DFT results

1. Cd4Pb6S5Se4Te (Pm): HSE06 calculated Eg^dir 0.967 eV
2. BaHKO4Si (P2_1): r²SCAN main component Vzz of the EFG tensor at K 1.77 ×10²¹ V/m², EFG asymmetry (K) 0.68, abs(CQ) for K 2.58 MHz, highest-frequency K NQR line 1.39 MHz, main component Vzz of the EFG tensor at Ba -12.0 ×10²¹ V/m², EFG asymmetry (Ba) 0.36
3. AlF6Pu (Fm-3m): r2SCAN+U NN Al–F separation 1.81 Å, NN Pu–F separation 2.30 Å
4. F14In3K5 (P4/mnc): r2SCAN shifted to the HSE06 gap absorption threshold for vertical transitions at α = 1 μm⁻¹ 7.43 eV, calculated absorption onset relative to the band gap 0.39 eV, absorption threshold for vertical transitions at α = 10 μm⁻¹ 7.99 eV, direct absorption coefficient at 589 nm 0.00 per μm, theoretical maximum power conversion efficiency of a 0.5 μm thick solar cell from direct absorption 0.0 %